Simulation summary

formula  symmetry  system  measured  functional  remark  result
ScPt2Ga  I4/mmm  -  -  DFT-r2SCAN  -  ħω_p (intraband, unscreened) 2.52 eV; lowest bare plasma energy over all polarisations 2.16 eV; lowest plasmon energy ħω_pl 13.77 eV; negative of the ratio of the real to the imaginary part of the permittivity at 633 nm 0.06; solar absorptance of an opaque sample 40 %; daylight transmission at 10 nm thickness 23 %
CaCd$_{2}$As$_{2}$  P$\bar{3}$m1, No. 164  -  -  DFT-HSE06  -  electronic dielectric constant 11.0; index of refraction 3.31; Δn 0.064; sub-gap reflectivity R 0.288; electronic polarizability 22.2 Å³ per formula unit
KNa$_{2}$FeO$_{3}$  Pnma, No. 62  -  -  r²SCAN+U  -  magnetic moment 0.0 μB/atom
V$_{4}$GeAsN$_{2}$  P$\bar{6}$m2, No. 187  -  -  DFT-r2SCAN  -  μ_Ge -0.05 Bohr magnetons; μ_As 0.10 Bohr magnetons
FeNiP  P$\bar{6}$2m, No. 189  (11$\bar{2}$1) surface plane, top layer NiP, then Fe  -  DFT-r2SCAN  -  WF 4.7 eV
cadmium telluride (CdTe)  -  -  formation enthalpy = -22.1 kcal/mol (zincblende)  HSE06+D3  -  formation energy -0.5 eV atom⁻¹
CaY$_{2}$RhO$_{6}$  P2$_{1}$/c, No. 14  -  -  DFT-r2SCAN  has imaginary modes; may be too low, without LO-TO splitting  upper limit of the phonon spectrum 662 cm-1
monoclinic gallia  -  -  refractive index = 1.92 (at 589 nm)  G0W0+BSE  -  index of refraction n at a wavelength of 589 nm accounting for electron-hole attraction 1.947